Simulation summary

Q: What does AM05 give for ordered HgS0.5Se0.5 (P-4m2)?
A: The conventional cell volume (4 atoms) is 106.7 Å³.

Q: What does r2SCAN give for EuAgTeF (P4/nmm)?
A: The conventional cell volume (8 atoms) is 177.2 Å³.

Task: estimate the LDA result for In3Al2SbAs4 (R3m).
Answer: conventional cell volume (hexagonal axes, 30 atoms) 792.4 Å³

Q: What does MACE-MPA-0 (machine-learned potential) give for FeCoPtNi (Pmmm)?
A: The conventional cell volume is 50.42 Å³ and the number of formula units Z is 1.

Task: estimate the PET-OMAD-S+D3(BJ) (machine-learned potential) result for ordered Mg0.2Cd0.8Te (I-4).
Answer: conventional cell volume (20 atoms) 655.6 Å³ and volume per atom 32.78 Å³

Q: What does r2SCAN give for TiVFe6 (R-3m)?
A: The conventional cell volume (hexagonal axes, Z = 3) is 295.9 Å³.

Q: What does rev-vdW-DF2 give for SnPtS4 (P-3m1)?
A: The conventional cell volume (6 atoms) is 124.1 Å³ and the volume per atom is 20.69 Å³.

Q: What does r2SCAN give for Y2PdIn (P4/mmm)?
A: The conventional cell volume is 96.16 Å³ and the number of formula units Z is 1.

Q: What does r2SCAN give for tricadmium diarsenide (I41/acd)?
A: The conventional cell volume is 4147 Å³ and the number of formula units Z is 32.

Q: What does PBEsol give for barium zinc oxysulfide (Pca21)?
A: The conventional cell volume (Z = 4) is 328.1 Å³ and the volume per atom is 20.50 Å³.

Q: What does r2SCAN give for AgGa2 (I4/mcm)?
A: The conventional cell volume is 216.0 Å³ and the number of formula units Z is 4.

Task: estimate the PET-OMat-S+D3(BJ) (machine-learned potential) result for YTeBr (P4/nmm).
Answer: conventional cell volume 160.8 Å³ and number of atoms in the cell 6

Task: estimate the r2SCAN result for ZrTa2Nb3 (P4/mmm).
Answer: conventional cell volume 112.9 Å³ and number of atoms in the cell 6

Task: estimate the r2SCAN result for rhombohedral BaBiO3 (R-3).
Answer: conventional cell volume (hexagonal axes, Z = 6) 498.7 Å³

Task: estimate the r2SCAN result for Ir2SnP (P21/c).
Answer: conventional cell volume 270.4 Å³ and number of atoms in the cell 16

Q: What does r²SCAN+rVV10 give for BaCaPb2Cl8 (Pmmm)?
A: The conventional cell volume is 338.8 Å³ and the number of formula units Z is 1.

Q: What does HSE06 give for Lu3C (Immm)?
A: The conventional cell volume is 187.6 Å³, the number of formula units Z is 2 and the volume per atom is 23.44 Å³.

Task: estimate the MS0 result for ZrPdSi (P63mc).
Answer: conventional cell volume 101.4 Å³, number of atoms in the cell 6 and volume per atom 16.90 Å³

Task: estimate the r2SCAN result for CuMgCl3 (R-3c).
Answer: conventional cell volume (hexagonal axes) 608.4 Å³, number of atoms in the cell 30 and volume per atom 20.28 Å³

Task: estimate the HSE12s result for Nb2Ru (P-3m1).
Answer: conventional cell volume 96.31 Å³ and number of atoms in the cell 6

Task: estimate the r2SCAN result for TiMoC2 (R-3m).
Answer: conventional cell volume (hexagonal axes, Z = 3) 122.0 Å³ and volume per atom 10.17 Å³

Task: estimate the HSE06 result for silver tungsten oxide (Pnnm).
Answer: conventional cell volume 801.9 Å³ and number of formula units Z 8

Task: estimate the PET-OMat-S (machine-learned potential) result for ordered Si0.5Ge0.5 (R-3m).
Answer: conventional cell volume (hexagonal axes, 12 atoms) 263.5 Å³

Q: What does r2SCAN give for SnAs2O7 (C2)?
A: The conventional cell volume is 267.0 Å³, the number of atoms in the cell is 20 and the volume per atom is 13.35 Å³.